DFT results

Calculations on X2-scandium oxyorthosilicate with r2SCAN meta-GGA yield a unit cell volume of 750.1 Å³, a number of atoms in the cell of 64 and a volume per atom of 11.72 Å³. Calculations on MnPtAgPb in P-43m with SevenNet-0 (machine-learned potential) yield a unit cell volume of 304.8 Å³, a number of atoms in the cell of 16 and a volume per atom of 19.05 Å³. With PET-OMat-S (machine-learned potential), we obtain for Ni5In2Bi in I4/mmm a unit cell volume (16 atoms) of 240.0 Å³ and a volume per atom of 15.00 Å³. With SevenNet-0 (machine-learned potential), we obtain for SnGeSi2O8 in P2/m a cell volume (12 atoms) of 114.6 Å³. Calculations on LaY2BiTa2O12 in P2/c with r2SCAN meta-GGA yield a unit cell volume of 473.8 Å³ and a number of atoms in the cell of 36. With DFT-LDA, we obtain for D022 vanadium trialuminide a unit cell volume of 112.5 Å³ and a number of atoms in the cell of 8. With r2SCAN meta-GGA, we obtain for Gd4N2S3 in C2/m a cell volume of 394.7 Å³ and a number of atoms in the cell of 18. With r2SCAN+U+rVV10, we obtain for MnMoI6 in P312 a unit cell volume (Z = 1) of 283.2 Å³. Calculations on Mn(NH2)2 in C2/m with r2SCAN meta-GGA yield a cell volume V of 269.6 Å³, a number of formula units Z of 4 and a volume per atom of 9.630 Å³. With r2SCAN+SOC, we obtain for Mo2AuC in R-3m a cell volume (hexagonal axes) of 167.1 Å³ and a number of atoms in the cell of 12. With r2SCAN meta-GGA, we obtain for ScAl2Si2 in P-3m1 a volume of the conventional unit cell of 92.24 Å³ and a number of formula units Z of 1. Calculations on TbCuW2O8 in P-1 with r2SCAN meta-GGA yield a cell volume (24 atoms) of 296.6 Å³ and a volume per atom of 12.36 Å³.